Computed values

Calculations on Mn2 Ni2 Pt1 (P4/m) ((1,1) superlattice) with MS-B86bl yield a cell volume per atom of 12.8 Å3/atom.
Calculations on NbAgCu4 (F-43m) with MS1 yield a cell volume per atom of 13.1 Å3/atom.
Calculations on Co1 O4 Pa1 (P4/nbm) with r2SCAN+U yield a cell volume per atom of 11.8 Å3/atom.
With GGA-PBEsol, we obtain for PdPtNi6 (P-6m2) (no spin) a cell volume per atom of 11.5 Å3/atom.
With r2SCAN+rVV10, we obtain for Se2 Zr1 (R3m) a cell volume per atom of 25.6 Å3/atom.
With r2SCAN+rVV10, we obtain for Ga1 Mn3 Ru1 Sb5 (R3m) a cell volume per atom of 22.6 Å3/atom.
With r²SCAN, we obtain for Hg3 S1 Te3 Zn1 (Amm2) a cell volume per atom of 31.2 Å3/atom.
Calculations on F6 Na2 Sn1 (P4₂/mnm) with HSE yield a cell volume per atom of 14.7 Å3/atom.
With r²SCAN, we obtain for Cu1 Ge4 Ir3 Sr2 (P4̄m2) a cell volume per atom of 18.9 Å3/atom.
With HSE, we obtain for Co2AlGe2 (P-3m1) (+2% biaxial strain in the (0001) plane) a cell volume per atom of 13.4 Å3/atom.
Calculations on Y3Mg3PdGa2 (P-62m) with r²SCAN yield a cell volume per atom of 22.3 Å3/atom.
With HSEsol, we obtain for Ag1 Al2 Cu1 Ta2 (C2/m) a cell volume per atom of 15.0 Å3/atom.